{"compound": "C34H18O20Sr5", "space_group": "P-1", "system": "(001) slab, outermost layer 2 H, subsurface half a layer of H, 2 C and 2 C", "method": "r2SCAN+rVV10", "work of cleavage [meV/Å^2]": 13.9, "direction-averaged surface stress (tensile positive) [N/m]": 0.1}